Computed values

crystal  symmetry  method  reflectance (450 nm) [%]  reflectance (550 nm) [%]  reflectance (633 nm) [%]  reflectance (650 nm) [%]
V₅RhGe₂  P4̄m2, no. 115  DFT-r2SCAN  59  61  63  64